First-principles data

Task: estimate the HSE06 result for an Al monovacancy in La$_4$Al$_2$O$_9$ (space group No. 14) (site 4e at 0.15 0.19 0.62).
Answer: triple donor level (3+/2+) above E$_v$ 0.76 eV, triple donor level (3+/2+) below E$_c$ 4.96 eV, double donor level (2+/1+) above E$_v$ 1.38 eV, double donor level (2+/1+) below E$_c$ 4.33 eV, donor level (1+/0) above E$_v$ 1.76 eV and donor level (1+/0) below E$_c$ 3.96 eV

Task: estimate the HSE06 result for the (01-12) surface of Sr2Zr7O16 (space group R-3) (ending in half a plane of ZrO2 over O, from the bulk band edges).
Answer: valence band maximum below the vacuum level 7.18 eV

Q: What does HSE06 give for Sn4Te5 (space group P-3m1)?
A: The theoretical band gap is 0.00 eV.

Task: estimate the HSE06 result for H migration by the interstitial mechanism in CdTe (zinc-blende, charge -1) (remark: this method missed its lab check).
Answer: E$_m$ (3D) 0.78 eV

Task: estimate the HSE06 with spin–orbit coupling result for conduction electrons in α-cristobalite AlPO$_4$.
Answer: maximum PF/τ at 300 K 3.1 ×10¹⁰ W/(m K² s), maximum PF/τ at 600 K 8.6 ×10¹⁰ W/(m K² s) and maximum PF/τ at 900 K 16 ×10¹⁰ W/(m K² s)

Q: What does r2SCAN give for Ti$_8$Ir$_2$Ga (space group No. 12)?
A: The Ti-3d N(E$_F$) per eV per Ti atom is 0.70, the Ir-5d N(E$_F$) per eV per Ir atom is 0.14, the Ga-4s N(E$_F$) per eV per Ga atom is 0.017 and the Ga-4p N(E$_F$) per eV per Ga atom is 0.26.

Q: What does r²SCAN+rVV10 give for RbC2N2I3 (space group Pmmn)?
A: The m$_h$* (∥ c) is 0.98 m₀ and the m*$_h$,b is 31 m₀.

Q: What does HSE06 with spin–orbit coupling give for electrons in Zn4P6N12Te (space group I-43m)?
A: The thermoelectric power (TEP) at 600 K with doping of 1e+18 per cubic centimetre is -670 μV/K, the thermoelectric power (TEP) at 600 K with doping of 1e+19 per cubic centimetre is -472 μV/K, the thermoelectric power (TEP) at 600 K with doping of 1e+20 per cubic centimetre is -277 μV/K and the thermoelectric power (TEP) at 600 K with doping of 1e+21 per cubic centimetre is -109 μV/K.

Q: What does r2SCAN give for Sr$_2$Au$_4$InSi$_3$ (space group No. 115)?
A: The lightness (L*) is 77, the a* (CIELAB colour) is 0.00, the colour coordinate b* is 5 and the CIELAB chroma is 5.

Task: estimate the r2SCAN result for the (10$\bar{1}$1) face of Sc$_4$IrCu$_2$Al (space group No. 166) (terminated by half a plane of Al, with Sc beneath).
Answer: isotropic surface stress f (tensile positive) 1.0 N/m

Task: estimate the r²SCAN+rVV10 result for Tl3VSb3Se8 (space group R-3m).
Answer: principal EFG component V$_{zz}$ at the Sb site 4.12 ×10²¹ V/m², η of the EFG at Sb 0.53, absolute value of eQV_zz/h at the antimony nucleus 54.1 MHz and highest ν$_{NQR}$(Sb) 15.5 MHz

Q: What does r²SCAN+DMFT at 600 K with a fixed double counting, paramagnetic give for Fe$_5$Ga$_2$B$_2$ (space group No. 64)?
A: The paramagnetic DMFT band gap is 0.0 eV, the largest DMFT instantaneous on-site magnetic moment (z component) is 1.97 μB and the max. long-lived local moment m$_z$ (DMFT, PM phase) is 1.00 μB.